Calculated properties

Formula & Symmetry & Method & Result \\
\hline
LaCuGa3 & Fmm2 & SG4 & unit cell volume 371.6 Å³; number of formula units Z 4; volume per atom 18.58 Å³ \\
MnNi5 & Cmmm & r²SCAN+rVV10 & cell volume V 130.1 Å³; number of formula units Z 2; volume per atom 10.84 Å³ \\
Li3Cl2At & Imm2 & HSE06 & volume of the conventional unit cell 300.1 Å³; number of atoms in the cell 12; volume per atom 25.00 Å³ \\
NaPbZrNbO6 & F-43m & LDA & unit-cell volume 520.2 Å³; number of formula units Z 4; volume per atom 13.00 Å³ \\
Ba2Er2O5 & C2/m & GGA-PBEsol & unit cell volume (18 atoms) 300.9 Å³ \\
RbP2Po & P21/m & r²SCAN+rVV10 & conventional cell volume (Z = 4) 497.6 Å³; volume per atom 31.10 Å³ \\
Zr8CuAgGa2 & P422 & PET-OMat-S (machine-learned potential) & unit cell volume (Z = 1) 245.2 Å³ \\
Co3Pt2Ni3 & R-3m & GGA-PBEsol & conventional cell volume (hexagonal axes) 285.4 Å³; number of atoms in the cell 24 \\